First-principles data

Calculations on orthorhombic CoFe2Lu2Si5 (space group Ibam) with PBE yield a net magnetic moment per f.u. of 0.00 μB.
Calculations on LiFeSiO4 (space group Pna21) with r2SCAN yield a net magnetic moment per f.u. of 0.00 μB.
Calculations on tetragonal yttrium oxide (space group P42/mcm) with r2SCAN yield a net magnetic moment per f.u. of 0.00 μB.
Calculations on monoclinic lithium manganese phosphate (space group Cc) with r²SCAN+U yield a net magnetic moment per f.u. of 0.00 μB.
Calculations on tetragonal Ca3Mg2Ge2WO12 (space group I41/acd) with r2SCAN yield a net magnetic moment per f.u. of 0.00 μB.
Calculations on rhombohedral InTl3Cl4 (space group R3m) with r²SCAN+rVV10 yield a net magnetic moment per f.u. of 0.00 μB.
Calculations on MnFe4Al (space group Pmma) with r2SCAN yield a net magnetic moment per f.u. of 0.00 μB.
With LDA, we obtain for Hf2VS4Se2 (space group Cm) (remark: another spin order may be lower) a net magnetic moment per f.u. of 1.09 μB.